First-principles data

GeH6Sr (Fm-3m, cubic) | DFT-HSE06 | unit cell volume (32 atoms) 522.7 Å³
Ta3W (Pm-3n, cubic) | DFT-HSE06 | volume of the unit cell 142.3 Å³ | number of atoms in the cell 8
Co2Ni5Ru5 (C2/m, monoclinic) | DFT-PBEsol | volume of the unit cell (Z = 2) 278.6 Å³
F6PTl (R-3m, rhombohedral) | MS0 | cell volume (hexagonal axes) 357.1 Å³ | number of atoms in the cell 24
Au3NbS3Se (R3m) | DFT-PBEsol | unit cell volume (hexagonal axes) 607.9 Å³ | number of formula units Z 3 | volume per atom 25.33 Å³
OTe3Zn4 (P-43m, cubic) | DFT-PBEsol | cell volume V 183.7 Å³ | number of formula units Z 1
Fe2Ga (Pnma, orthorhombic) | DFT-r2SCAN | unit cell volume 149.3 Å³ | number of formula units Z 4
P12Ru19Sc5 (P-62m, hexagonal) | DFT-r2SCAN | conventional cell volume (36 atoms) 513.7 Å³
CdDyRbSe3 (Cmcm, orthorhombic) | r2SCAN+rVV10 | unit cell volume (24 atoms) 703.0 Å³ | volume per atom 29.29 Å³
BS3SbSe (Pbca, orthorhombic) | r2SCAN+rVV10 | cell volume (Z = 8) 1169 Å³
Y2CF2 (P-3m1) | PET-MAD-S 1.6 (machine-learned potential) | cell volume (5 atoms) 74.10 Å³
MgNSSc (P4/mmm, tetragonal) | DFT (LDA) | volume of the conventional unit cell (Z = 1) 54.66 Å³
O6SrV2 (C2/m, monoclinic) | DFT-r2SCAN | volume of the unit cell 235.8 Å³ | number of formula units Z 2
AlCu (Pnma, orthorhombic) | DFT (LDA) | unit cell volume (Z = 4) 107.0 Å³
AlNbO4 (I41md, tetragonal) | DFT-PBEsol | unit cell volume (24 atoms) 247.1 Å³
Sr2La8Si5CO26 (P1) | DFT-r2SCAN | unit cell volume (Z = 1) 581.3 Å³ | volume per atom 13.84 Å³
SrCa2BiN3 (Cmm2) | DFT-r2SCAN | unit cell volume (Z = 22) 3913 Å³
1T-S2Ti | rev-vdW-DF2 | unit cell volume 56.00 Å³ | number of atoms in the cell 3
Ni2Ta3 (I4/mmm, tetragonal) | DFT-r2SCAN | conventional cell volume (10 atoms) 150.6 Å³
Er8Mn3Mo5O28 (C2, monoclinic) | r2SCAN+U | unit cell volume 1064 Å³ | number of formula units Z 2
GeSiTa (P3212, trigonal) | DFT-PBEsol | unit cell volume 135.5 Å³ | number of formula units Z 3 | volume per atom 15.06 Å³
Al3Co4Fe (Im-3m, cubic) | EAM (force field) | cell volume V (16 atoms) 200.3 Å³ | volume per atom 12.52 Å³
AsMnMo (P42/mmc, tetragonal) | r2SCAN+rVV10 | conventional cell volume 89.37 Å³ | number of atoms in the cell 6
Nb2GaC (R3m) | DFT-r2SCAN | volume of the conventional unit cell (hexagonal axes) 172.9 Å³ | number of atoms in the cell 12